Simulation summary

| crystal | symmetry | theory | result |
|---|---|---|---|
| barium zinc iridium oxide BaZnIrO5 | C2/c, no. 15 | hybrid DFT (HSE06) | optical dielectric constant 6.84; index of refraction 2.61; optical birefringence 0.347; below-bandgap Fresnel reflectance 0.200; electronic polarizability volume 17.6 Å³ per formula unit |
| copper tantalum oxide Cu3Ta7O19 | P63/m, no. 176 | r2SCANh | optical dielectric constant 5.51; frequency of the lowest-lying optic mode at the zone centre 39 cm^-1; highest phonon frequency at Γ with the non-analytical term correction 1016 cm^-1 |
| O8Se3Sr2 | P-1, no. 2 | hybrid DFT (HSE06) | optical dielectric constant 2.88; index of refraction 1.70; optical birefringence 0.152; below-bandgap Fresnel reflectance 0.067; electronic polarizability volume 20.3 Å³ per formula unit |
| F7PSn | P1, no. 1 | hybrid DFT (HSE06) | optical dielectric constant 2.44; index of refraction 1.56; optical birefringence 0.015; below-bandgap Fresnel reflectance 0.048; electronic polarizability volume 8.60 Å³ per formula unit |
| strontium cobalt molybdenum oxide Sr2CoMoO6 | C2/m, no. 12 | r2SCAN+U and HSE06 | optical dielectric constant 4.85; ε_ionic 18.8; index of refraction 2.20; optical birefringence 0.019; below-bandgap Fresnel reflectance 0.141; electronic polarizability volume 16.6 Å³ per formula unit |
| bismuth tantalum oxide Bi24Ta2O41 | P222, no. 16 | DFT (r2SCAN) | optical dielectric constant 5.53; frequency of the lowest-lying optic mode at the zone centre 22 cm^-1; highest phonon frequency at Γ with the non-analytical term correction 830 cm^-1; mean infrared-active phonon frequency 43 cm^-1 |
| tristrontium tungstate | R-3, no. 148 | hybrid DFT (HSE06) | optical dielectric constant 3.44; index of refraction 1.85; optical birefringence 0.038; below-bandgap Fresnel reflectance 0.090; electronic polarizability volume 17.1 Å³ per formula unit |
| tungsten ditelluride | P-6m2, no. 187 | hybrid DFT (HSE06) | optical dielectric constant 12.9; index of refraction 3.59; optical birefringence 1.486; below-bandgap Fresnel reflectance 0.319; electronic polarizability volume 15.2 Å³ per formula unit |